r²SCAN+rVV10 predicts that β-PdBi2 has a unit cell volume of 147.7 Å³, a number of atoms in the cell of 6 and a volume per atom of 24.61 Å³.

MACE-MPA-0 (machine-learned potential) gives AuCu2Zn [I-4m2] a unit cell volume (8 atoms) of 112.4 Å³.

r2SCAN gives RhVO4 [I41md] a unit cell volume of 242.9 Å³ and a number of atoms in the cell of 24.

r²SCAN+rVV10+SOC predicts that Hf3Zr2SSe9 [P3m1] has a unit cell volume of 375.9 Å³, a number of formula units Z of 1 and a volume per atom of 25.06 Å³.

SevenNet-0 (machine-learned potential) predicts that Sr2HfRuO6 [P4/mmm] has a unit cell volume of 134.5 Å³ and a number of formula units Z of 1.

PET-OMat-S (machine-learned potential) predicts that MAX-phase Nb2GaC has a unit cell volume (8 atoms) of 118.2 Å³.

PBEsol predicts that SnSiGe2S8 [C2] has a unit cell volume of 564.6 Å³ and a number of formula units Z of 2.

PBEsol predicts that MgGe2 [R-3m] has a unit cell volume (hexagonal axes, 9 atoms) of 185.6 Å³.

LDA predicts that ScYN2 [Cmmm] has a unit cell volume (Z = 6) of 298.0 Å³.

PBEsol gives AlBNSb [R3m] a unit cell volume (hexagonal axes) of 172.9 Å³, a number of formula units Z of 3 and a volume per atom of 14.41 Å³.

r²SCAN+U+rVV10 gives GeW2O7 [Pnma] a unit cell volume (Z = 4) of 477.2 Å³ and a volume per atom of 11.93 Å³.

r2SCAN gives Zr6Fe2Zn [Immm] a unit cell volume (36 atoms) of 710.3 Å³ and a volume per atom of 19.73 Å³.

r2SCAN gives Hf2Sn [Pnma] a unit cell volume (Z = 4) of 258.0 Å³.

LDA predicts that YAP (YAlO3) has a unit cell volume (20 atoms) of 196.8 Å³.

r2SCAN gives Ta5Ag3 [C2/m] a unit cell volume (16 atoms) of 284.2 Å³.

PBE predicts that HfCo4As2 [Pmn21] has a unit cell volume (Z = 2) of 184.2 Å³.

PBE gives In2CS [P3m1] a unit cell volume (4 atoms) of 85.60 Å³.

SevenNet-0 (machine-learned potential) predicts that Co4GeSi [Pmn21] has a unit cell volume of 134.6 Å³ and a number of formula units Z of 2.

r²SCAN+rVV10 predicts that alpha-NaFeO2-type SrHfN2 [R-3m] has a unit cell volume (hexagonal axes) of 169.8 Å³, a number of formula units Z of 3 and a volume per atom of 14.15 Å³.

r2SCAN predicts that Zr3FeGe3 [C2/m] has a unit cell volume (Z = 4) of 496.2 Å³ and a volume per atom of 17.72 Å³.

r2SCAN predicts that V3Ni12Ga [P4/mmm] has a unit cell volume (Z = 1) of 175.2 Å³.

PET-OMat-S (machine-learned potential) gives Sc2Mn2N3Cl3 [P-6m2] a unit cell volume of 162.8 Å³ and a number of formula units Z of 1.

PET-MAD-S 1.6 (machine-learned potential) gives Ga2Al3PAs4 [I-4m2] a unit cell volume (20 atoms) of 448.0 Å³.

PBEsol gives AgCu2In [Ama2] a unit cell volume of 241.6 Å³ and a number of atoms in the cell of 16.